First-principles data

When Cl<sub>6</sub>Fr<sub>2</sub>KLa in #225 is calculated with r2SCAN+rVV10, the electron density of states mass is 14 m_e, the effective density of conduction states at 300 K is 1.3e+21 per cm³, the distance to the next conduction band is 0.00 eV, the hole mass is 3.3 m_e, the hole density of states mass is 12 m_e and the effective density of valence states at 300 K is 1e+21 per cm³.
When a Te vacancy (V<sub>Te</sub>) in K<sub>2</sub>Te in #225 is calculated with HSE06 (remark: further charges may be stable), the transition level above valence band (+2/+1) is 1.07 eV, the transition level below conduction band (+2/+1) is 1.93 eV, the transition level above valence band (+1/0) is 2.18 eV and the transition level below conduction band (+1/0) is 0.81 eV.
When Li<sub>3</sub>N<sub>3</sub>OsSr in #148 is calculated with r2SCAN shifted to the HSE06 gap, the computed onset above band gap is 0.09 eV, the onset of direct absorption at 10 per μm is 1.11 eV, the direct absorption at 589 nm is 3.2 per μm and the efficiency of an ideal solar cell 0.5 μm thick by direct absorption is 26.9 %.
When NiSi<sub>2</sub>Tb<sub>2</sub> in #12 is calculated with r2SCAN, the density is 7.55 g/cm³, the energy above competing phases is 16 meV/atom and the states at Fermi level is 0.72 per eV per atom.